Crystal  Symmetry  Functional  Remark  Result
ordered MgSiPSb0.5As0.5  P1, triclinic  DFT (PBEsol)  -  unit cell volume (8 atoms) 186.6 Å³
Ti2Al3  P4/m, tetragonal  DFT (PBEsol)  -  unit cell volume 156.9 Å³; number of atoms in the cell 10; volume per atom 15.69 Å³
La2LuCoO6  P2_1/c, monoclinic  r2SCAN meta-GGA  -  unit cell volume 253.6 Å³; number of formula units Z 2
Na2Zn  I4/mcm  DFT-LDA  doubtful: it relaxed to a cell whose proportions differ from the given one's by over 8%  conventional cell volume 279.1 Å³; number of formula units Z 4
Sc4CdAg  Cmmm  DFT (PBEsol)  -  cell volume 258.9 Å³; number of formula units Z 2
MgCd2HgSe4  P3m1, trigonal  r2SCAN meta-GGA  -  conventional cell volume 227.5 Å³; number of formula units Z 1
BiIn4Te3  Pm-3m, cubic  r2SCAN+rVV10  -  volume of the conventional unit cell 237.5 Å³; number of atoms in the cell 8
ordered La3IrTe0.5Se1.5  C2/m, monoclinic  r2SCAN+rVV10  -  conventional cell volume 696.0 Å³; number of atoms in the cell 24
ZrRuSi  Pnma, orthorhombic  r2SCAN meta-GGA  -  volume of the unit cell 193.5 Å³; number of formula units Z 4
AgCuCdGeSeS3  P1, triclinic  r2SCAN meta-GGA  -  unit-cell volume 176.6 Å³; number of atoms in the cell 8
TaWO5  P-1  r2SCAN+U  -  cell volume V (14 atoms) 167.6 Å³; volume per atom 11.97 Å³
BaSrSi  Pnma, orthorhombic  DFT (PBEsol)  -  unit cell volume 413.8 Å³; number of formula units Z 4
TiSi  P63/mmc  r2SCAN meta-GGA  -  volume of the unit cell (8 atoms) 132.8 Å³
Cd6BeTe7  R3m  MACE-MPA-0 (machine-learned potential)  -  volume of the conventional unit cell (hexagonal axes) 1456 Å³; number of atoms in the cell 42
NaTaN2  I-42d, tetragonal  DFT (PBEsol)  -  cell volume (16 atoms) 249.3 Å³
Cu3Co3Te2O12  I2_13, cubic  r2SCAN+U  -  unit cell volume 882.4 Å³; number of atoms in the cell 80
Pt3SeS3Te2  P3m1, trigonal  rev-vdW-DF2  -  conventional cell volume (Z = 1) 184.2 Å³; volume per atom 20.46 Å³
In3Al4P4As3  R3m, rhombohedral  r2SCAN meta-GGA  -  unit-cell volume (hexagonal axes) 996.4 Å³; number of atoms in the cell 42; volume per atom 23.72 Å³
SiGe  Cm, monoclinic  GFN1-xTB (tight binding)  -  cell volume 277.1 Å³; number of formula units Z 6
Ru4Rh2NiAl7  C2/m, monoclinic  DFT (PBEsol)  -  cell volume (28 atoms) 362.0 Å³
TiSiO4 (titanium orthosilicate)  F-43m, cubic  PET-OMat-S (machine-learned potential)  -  volume of the unit cell (Z = 4) 503.4 Å³
monazite-type calcium sulfate  -  r2SCAN+rVV10  -  cell volume (24 atoms) 317.0 Å³; volume per atom 13.21 Å³
Cr2OSeI2  Pmm2, orthorhombic  rev-vdW-DF2  -  unit cell volume (6 atoms) 142.3 Å³
LiI (lithium iodide)  Fm-3m, cubic  DFT-LDA  -  unit cell volume (8 atoms) 197.4 Å³; volume per atom 24.67 Å³